At the r²SCAN+rVV10 level, melt-quenched amorphous HfScAlO<sub>x</sub>N<sub>y</sub> (Hf:Sc:Al = 67:28:5, O:N = 50:50) (remark: a learned potential made the glass) shows an average Born dynamical charge of aluminum of 2.95 e, an average Born dynamical charge of hafnium of 4.74 e, an average Born dynamical charge of nitrogen of -3.29 e, an average Born dynamical charge of oxygen of -2.67 e and an average Born dynamical charge of scandium of 3.76 e.
At the r²SCAN+rVV10 level, melt-quenched amorphous Ge<sub>38</sub>S<sub>8</sub>Se<sub>54</sub> (remark: a learned potential made the glass) shows an average Born dynamical charge of germanium of 2.38 e, an average Born dynamical charge of sulfur of -1.68 e and an average Born dynamical charge of selenium of -1.42 e.